Simulation summary

r2SCAN+rVV10 run on C3H7NO (P-1) finished: occupation n_2p per N atom = 2.9, mean energy of the filled nitrogen 2p states measured from the valence band edge = -4.23 eV
r²SCAN run on Tl3Sc(AsO4)2 (P-3m1) finished: occupation n_4s per As atom = 0.5, mean energy of the filled arsenic 4s states measured from the valence band edge = -8.20 eV, occupation n_4p per As atom = 1.2, mean energy of the filled arsenic 4p states measured from the valence band edge = -4.77 eV, occupation n_2p per O atom = 5.0, mean energy of the filled oxygen 2p states measured from the valence band edge = -2.21 eV
r²SCAN run on Sr3Cu2Zn4 (C2/m) finished: occupation n_3d per Cu atom = 9.9, centroid of the occupied Cu 3d PDOS (EF = 0) = -2.99 eV, occupation n_3d per Zn atom = 10, centroid of the occupied Zn 3d PDOS (EF = 0) = -7.39 eV
r2SCAN+rVV10 run on Cs3Gd2Br9 (R-3c) finished: occupation n_5p per Cs atom = 6.0, mean energy of the filled cesium 5p states measured from the valence band edge = -6.54 eV, occupation n_5d per Gd atom = 1.8, occupation n_4f per Gd atom = 7.1, mean energy of the filled gadolinium 4f states measured from the valence band edge = -3.59 eV, occupation n_4p per Br atom = 5.5
r2SCAN+U run on Al2CrO5 (C2/c) finished: occupation n_3p per Al atom = 0.6, mean energy of the filled aluminum 3p states measured from the valence band edge = -4.49 eV, occupation n_3d per Cr atom = 3.9, mean energy of the filled chromium 3d states measured from the valence band edge = -3.10 eV, occupation n_2p per O atom = 5.1, mean energy of the filled oxygen 2p states measured from the valence band edge = -3.29 eV
r²SCAN run on Au6Zn5Sn (P2/m) finished: occupation n_5d per Au atom = 9.8, centroid of the occupied Au 5d PDOS (EF = 0) = -5.16 eV, occupation n_3d per Zn atom = 10, centroid of the occupied Zn 3d PDOS (EF = 0) = -7.98 eV, occupation n_5s per Sn atom = 1.7, centroid of the occupied Sn 5s PDOS (EF = 0) = -7.69 eV
r²SCAN run on Mg14ZrBi (P-6m2) finished: occupation n_4d per Zr atom = 4.1, centroid of the occupied Zr 4d PDOS (EF = 0) = -0.98 eV, occupation n_6s per Bi atom = 1.9, centroid of the occupied Bi 6s PDOS (EF = 0) = -11.51 eV, occupation n_6p per Bi atom = 4.7, centroid of the occupied Bi 6p PDOS (EF = 0) = -3.35 eV
r²SCAN run on AgIn2Ga (P4/mmm) finished: occupation n_4d per Ag atom = 9.8, centroid of the occupied Ag 4d PDOS (EF = 0) = -5.26 eV, occupation n_5s per In atom = 1.2, centroid of the occupied In 5s PDOS (EF = 0) = -5.16 eV, occupation n_5p per In atom = 2.0, centroid of the occupied In 5p PDOS (EF = 0) = -3.76 eV